First-principles data

[r2SCAN+rVV10] Y2Br2F (C2/m, no. 12): volume = 26.0 Å³ per atom
[r²SCAN] Fe5Al4Si (P4/mmm) (remark: doubtful: it relaxed to a cell whose proportions differ from the given one's by over 8%): formation energy = -0.22 eV per atom
[HSE] Cs2AlBSe4 (C2, no. 5): calculated band gap = 3.66 eV
[HSEsol] BaInZn2Ge (barium indium zinc germanide) (Imm2, no. 44): density of states within about 0.2 eV of the Fermi level = 0.197 states/eV per atom